Zr3CuAu5 [#107]
functional: r2SCAN
remark: the magnetic order is undecided
net magnetic moment: 0.38 μB/formula unit

WVO4 [#65]
functional: PBE
net magnetic moment: 2.11 μB per formula unit

ZrNi15Sb4 [#123]
functional: r2SCAN
total magnetic moment: 0.90 μB/formula unit

Fe3GaSb2 [#191]
functional: LDA
net magnetic moment: 0.00 μB/formula unit

Rb2Sr(TeO3)2 [P-3]
functional: r2SCAN
total magnetic moment per formula unit: 0.00 μB

FeCo3PtNi3 [#115]
functional: PBE
remark: another spin order may be lower
net magnetic moment: 9.95 μB/formula unit

Mn2HgF6 [#136]
functional: PBE+U
total magnetic moment per formula unit: 0.00 μB

AcI2 [#164]
functional: r2SCAN+rVV10
remark: the magnetic order is undecided
total spin moment: 0.42 μB/formula unit

LaN [#44]
functional: r2SCANh
magnetic moment: 0.00 μB/formula unit

Zr2TaTiO8 [C222]
functional: optPBE-vdW
remark: another spin order may be lower
net moment: 0.96 μB/formula unit

CuNiPt2O6 [Cmmm]
functional: r2SCAN+U
total spin moment: 0.00 μB/formula unit

HoAu3 [#12]
functional: PBE
remark: 4f moments left out
total spin moment: 0.00 μB per formula unit

Li4SbN3 [#73]
functional: r2SCAN
net magnetic moment: 0.00 μB per formula unit

CrFeSe2F2 [Pm]
functional: LDA
remark: another spin order may be lower
total spin moment: 5.89 μB per formula unit

La2Ni3MnSi4 [P-4m2]
functional: HSE06
remark: another spin order may be lower
net magnetic moment: 3.89 μB per formula unit

NaMoSi2O6 [#15]
functional: r2SCAN+U
total magnetic moment: 0.00 μB/formula unit